Simulation summary

| compound | symmetry | case | method | migration energy for three-dimensional diffusion [eV] |
|---|---|---|---|---|
| La5ScZn4 | P4/mmm | La interstitial migration, path: the easiest that leads in all three directions | r²SCAN on a learned potential's paths | 1.04 |
| TiMoAl6 | P4/mmm | migration of the Al vacancy, path: the easiest that leads in all three directions | r²SCAN on a learned potential's paths | 2.21 |